DFT results

## La2Ru2GeSi (space group P4mm, No. 99), at 4 GPa
PBEsol+DMFT results
Sommerfeld parameter γ: 10.554 mJ/(mol K²)

## Pd2CuAgBr12 (space group C2/m)
PBEsol+DMFT results
Sommerfeld parameter γ: 7.50 mJ/(mol K²)

## quaternary Heusler VFeCoSi
PBEsol+DMFT results
Sommerfeld parameter γ: 42.80 mJ/(mol K²)

## Mg2YFe2 (space group I4/mmm, No. 139)
PBEsol+DMFT results
Sommerfeld parameter γ: 130.15 mJ/(mol K²)

## Cr2Mn (space group Cmcm, No. 63), +0.8% biaxial strain in the (010) plane
PBEsol+DMFT results
Sommerfeld parameter γ: 13.308 mJ/(mol K²)

## MgY2Rh2 (space group Immm, No. 71), at 6 GPa
PBEsol+DMFT results
Sommerfeld parameter γ: 6.810 mJ/(mol K²)

## FeMn4 (space group I4/m, No. 87), at 4 GPa
PBEsol+DMFT results
Sommerfeld parameter γ: 34.050 mJ/(mol K²)

## TaCo2 (space group Fd-3m), -4.5% uniaxial strain along [111]
PBEsol+DMFT results
Sommerfeld parameter γ: 17.709 mJ/(mol K²)

## Sc3TiSn2N2 (space group P3m1, No. 156)
PBEsol+DMFT results
Sommerfeld parameter γ: 8.056 mJ/(mol K²)

## Sc2MoAl2Ga (space group C2/m, No. 12), +5.4% shear strain between [010] and [100]
PBEsol+DMFT results
Sommerfeld parameter γ: 12.462 mJ/(mol K²)

## NbMoPt4 (space group Pmmm, No. 47), (110) slab, 4.5 Å film
PBEsol+DMFT results
Sommerfeld parameter γ: 12.600 mJ/(mol K²)

## Pd4Ni (space group I4/mmm, No. 139)
PBEsol+DMFT results
Sommerfeld parameter γ: 43.180 mJ/(mol K²)

## MgNi2Al (space group P4/mmm)
PBEsol+DMFT results
Sommerfeld parameter γ: 5.592 mJ/(mol K²)

## SrMnRuP2 (space group I-4m2, No. 119)
PBEsol+DMFT results
remark: not the ground state
Sommerfeld parameter γ: 16.090 mJ/(mol K²)

## Ti3Rh (space group Cmcm, No. 63)
PBEsol+DMFT results
Sommerfeld parameter γ: 10.908 mJ/(mol K²)

## Zr2CoNiBi2 (space group P-4m2, No. 115)
PBEsol+DMFT results
Sommerfeld parameter γ: 7.260 mJ/(mol K²)

## Nb2Ge (space group I4/mcm, No. 140)
PBEsol+DMFT results
Sommerfeld parameter γ: 5.202 mJ/(mol K²)

## TaW3Nb2 (space group Cmm2, No. 35)
PBEsol+DMFT results
Sommerfeld parameter γ: 10.182 mJ/(mol K²)

## CsTiSe2 (space group C2/c, No. 15), -1% biaxial strain in the (100) plane
PBEsol+DMFT results
Sommerfeld parameter γ: 23.828 mJ/(mol K²)

## HfV3Mg2C2 (space group P3m1)
PBEsol+DMFT results
Sommerfeld parameter γ: 24.392 mJ/(mol K²)

## Fe3Sn2Pb (space group P-6m2)
PBEsol+DMFT results
Sommerfeld parameter γ: 237.96 mJ/(mol K²)

## Rh2Ni3, (001) film, about 13 Å thick ({110} on the underlying cubic axes)
PBEsol+DMFT results
Sommerfeld parameter γ: 40.420 mJ/(mol K²)

## Ca2Mn2P2N (space group C2/m, No. 12)
PBEsol+DMFT results
Sommerfeld parameter γ: 13.027 mJ/(mol K²)

## Zr3Ti3Ge2As (space group P-62m, No. 189), -1% biaxial strain in the (0001) plane
PBEsol+DMFT results
Sommerfeld parameter γ: 7.641 mJ/(mol K²)